hexagonal CuDy3GeS7 in P63, (10-10)-oriented surface, S-terminated, with S and Dy beneath, from the bulk band edges | HSE06 hybrid DFT (remark: 4f levels left out) | surface ionisation energy: 6.29 eV
monoclinic FHfS2Tl in P21/m, (010)-oriented surface, d_slab = 12.7 Å | TM | surface ionisation energy: 5.63 eV